DFT results

r²SCAN+rVV10 with HSE06 band edges run on Ag₂ZnSnTe₄ in I-4, F-for-Te substitution finished: 300 K emission peak width (FWHM) for capture of a VBM hole by the 0 charge state = 0.26 eV